Calculations on Li8ZrW6N12 [C2/m] (temperature: 300) with r²SCAN yield a largest principal value of the r2SCAN BTE lattice thermal conductivity tensor at 300 K of 47.37 W/(m K), a Tr(κ_L)/3 of the isotopically pure material at 300 K (BTE, r2SCAN functional) of 34.04 W/(m K), a four-phonon contribution to the total scattering rate of heat-carrying phonons at 300 K (BTE, r2SCAN) of 3.1 %, a r2SCAN BTE mean free path Λ_50 at 50% thermal conductivity accumulation at 300 K of 83.8 nm, a κ_lat along the a axis at 300 K from the phonon Boltzmann equation in r2SCAN of 47.36 W/(m K) and a phonon thermal conductivity along b at 300 K from r²SCAN Boltzmann transport calculations of 44.14 W/(m K).
Calculations on η-AlF3 (temperature: 300) with r²SCAN yield a largest principal value of the r2SCAN BTE lattice thermal conductivity tensor at 300 K of 13.98 W/(m K), a Tr(κ_L)/3 of the isotopically pure material at 300 K (BTE, r2SCAN functional) of 13.98 W/(m K), a four-phonon contribution to the total scattering rate of heat-carrying phonons at 300 K (BTE, r2SCAN) of 4.1 %, a r2SCAN BTE mean free path Λ_50 at 50% thermal conductivity accumulation at 300 K of 48.3 nm, a κ_lat along the a axis at 300 K from the phonon Boltzmann equation in r2SCAN of 13.98 W/(m K) and a phonon thermal conductivity along b at 300 K from r²SCAN Boltzmann transport calculations of 13.98 W/(m K). In the lab, AlF3 (phase not stated) shows a thermal conductivity of 0.31 W/(m K) (cross-plane, 0.194-0.544 um film on sapphire).
Calculations on Pd6Ag3Te [P2/m] (temperature: 300) with r²SCAN (remark: without scattering by electrons; metallic, and in good metals electrons carry most of the heat; the lattice part leaves out scattering by electrons, so may be too high) yield a largest principal value of the r2SCAN BTE lattice thermal conductivity tensor at 300 K of 1.49 W/(m K), a Tr(κ_L)/3 of the isotopically pure material at 300 K (BTE, r2SCAN functional) of 1.41 W/(m K), a κ_lat along the a axis at 300 K from the phonon Boltzmann equation in r2SCAN of 1.32 W/(m K), a phonon thermal conductivity along b at 300 K from r²SCAN Boltzmann transport calculations of 1.46 W/(m K) and a r2SCAN BTE lattice thermal conductivity along c at 300 K of 1.44 W/(m K).
Calculations on KTlGa2Te3 [P2/m] with r2SCAN+rVV10 yield a largest principal value of the r2SCAN BTE lattice thermal conductivity tensor at 300 K of 0.47 W/(m K).
With r2SCAN+rVV10, we obtain for GaAl2Sb3 [Cc] a largest principal value of the r2SCAN BTE lattice thermal conductivity tensor at 300 K of 42.83 W/(m K).